Simulation summary

Crystal  Symmetry  Method  ρ [g/cc]  Energy relative to competing phases [meV/atom]  DOS at EF [per eV per atom]
As₃Se₂S  P3̄m1  vdW-DF-cx  5.32  2  0.01